Simulation summary

## BeAg2SiO4 (I-42d)
DFT-r2SCAN results
volume of the conventional unit cell (32 atoms): 376.3 Å³
volume per atom: 11.76 Å³

## Zr2IrCo intermetallic (Cmcm)
BEEF-vdW results
volume of the conventional unit cell: 283.6 Å³
number of atoms in the cell: 16

## lithium yttrium phosphide Li3YP2 (P-3m1)
DFT-r2SCAN results
cell volume (6 atoms): 96.66 Å³

## zinc molybdenum oxide ZnMo2O7 (P2_1/c)
DFT-r2SCAN results
volume of the conventional unit cell: 626.0 Å³
number of formula units Z: 4

## In2SeS (P-6m2)
DFT (LDA) results
unit cell volume: 210.2 Å³
number of formula units Z: 2

## yttrium zinc arsenide YZnAs (P-6m2)
DFT-r2SCAN results
cell volume: 59.81 Å³
number of atoms in the cell: 3

## K4CdAs2 (R-3m)
r²SCAN+rVV10 results
unit cell volume (hexagonal axes): 789.4 Å³
number of atoms in the cell: 21

## In2Al4P3As3 (P3m1)
DFT-r2SCAN results
volume of the conventional unit cell (12 atoms): 280.8 Å³

## Sr3BiO5 (P21/c)
DFT-r2SCAN results
unit cell volume (72 atoms): 1210 Å³

## wurtzite ZnSe (P63mc)
BLYP results
volume of the conventional unit cell (Z = 2): 100.2 Å³

## calcium nickel boride CaNi3B (Pm-3m)
DFT-r2SCAN results
cell volume V (5 atoms): 62.65 Å³
volume per atom: 12.53 Å³

## Sn5Si2C (P3m1)
GFN1-xTB (tight binding) results
cell volume: 202.8 Å³
number of atoms in the cell: 8

## Sc4Zn3Al (R-3m)
DFT-PBEsol results
unit-cell volume (hexagonal axes, 24 atoms): 437.3 Å³

## MgZnSn (P63mc)
DFT-r2SCAN results
volume of the conventional unit cell (6 atoms): 126.7 Å³

## SbB4As3O16 (P-4)
DFT-r2SCAN results
conventional cell volume: 284.2 Å³
number of atoms in the cell: 24

## W2S3Se (P3m1)
DFT (LDA) results
unit-cell volume: 106.3 Å³
number of formula units Z: 1

## full-Heusler AlFe2Ta (Fm-3m)
DFT-PBEsol results
cell volume V (16 atoms): 199.5 Å³

## NpTeCl9 (P-1)
r²SCAN+rVV10 results
conventional cell volume (22 atoms): 633.6 Å³
volume per atom: 28.80 Å³

## alpha-GaLiO2
MACE-MPA-0 (machine-learned potential) results
volume of the unit cell (hexagonal axes, Z = 3): 109.0 Å³
volume per atom: 9.087 Å³

## Pb6Ge5Sn (P3m1)
DFT-PBEsol results
volume of the unit cell (12 atoms): 319.5 Å³
volume per atom: 26.63 Å³

## silver lithium oxide AgLi7O4 (R-3m)
DFT-PBEsol results
unit cell volume (hexagonal axes): 450.6 Å³
number of formula units Z: 3

## TbFe6Ga6 intermetallic (Immm)
DFT-PBE results
unit cell volume (Z = 2): 371.0 Å³

## BaZn3Ga4 intermetallic (P4/mmm)
DFT-r2SCAN results
cell volume V: 161.4 Å³
number of formula units Z: 1

## Tl2InTaS5 (P-1)
DFT-r2SCAN results
cell volume V (Z = 4): 998.3 Å³
volume per atom: 27.73 Å³

## molybdenum rhenium sulfide MoReS4 (R3m)
rev-vdW-DF2 results
unit cell volume (hexagonal axes, Z = 3): 318.0 Å³
volume per atom: 17.67 Å³

## ε-Bi2O3 (Pccn)
DFT (LDA) results
unit cell volume: 340.8 Å³
number of formula units Z: 4

## HfZr2Rh3 intermetallic (Immm)
DFT-r2SCAN results
cell volume: 214.6 Å³
number of atoms in the cell: 12

## kesterite-type ZnCu2GeSe4
DFT-HSE06 results
cell volume V (Z = 2): 353.7 Å³

## NbPS3 (R-3)
r²SCAN+rVV10 results
unit cell volume (hexagonal axes, Z = 6): 574.5 Å³

## Ag3S2O7 (P-1)
DFT-r2SCAN results
unit cell volume: 343.7 Å³
number of atoms in the cell: 24

## ruthenium tantalum oxide RuTaO5 (P2/m)
DFT-r2SCAN results
volume of the unit cell (Z = 2): 164.6 Å³

## calcium zinc oxide Ca3ZnO (Pm-3m)
DFT-r2SCAN results
unit cell volume: 110.8 Å³
number of atoms in the cell: 5